Boltzmann equation in PET-MAD (on a structure that the potential relaxed and DFT didn't) run on PdTeS in Pca21, temperature: 300 finished: phonon mean free path at 50% cumulative lattice thermal conductivity at 300 K (BTE, machine-learning potential) = 56.1 nm
Boltzmann equation in PET-OMAD (on a structure that the potential relaxed and DFT didn't) run on SrSc2ZrS6 in P-31m, temperature: 300 finished: phonon mean free path at 50% cumulative lattice thermal conductivity at 300 K (BTE, machine-learning potential) = 23.4 nm
Boltzmann equation in PET-OMat (on a structure that the potential relaxed and DFT didn't) run on Ce2SbON in I-4m2, temperature: 300 finished: phonon mean free path at 50% cumulative lattice thermal conductivity at 300 K (BTE, machine-learning potential) = 15.5 nm
Boltzmann equation in PET-MAD (on a structure that the potential relaxed and DFT didn't) run on KNa2Ag3P2 in R-3m, temperature: 300 finished: phonon mean free path at 50% cumulative lattice thermal conductivity at 300 K (BTE, machine-learning potential) = 5.8 nm
Boltzmann equation in PET-MAD (on a structure that the potential relaxed and DFT didn't) run on ScAlF6 in P312, temperature: 300 finished: phonon mean free path at 50% cumulative lattice thermal conductivity at 300 K (BTE, machine-learning potential) = 33.6 nm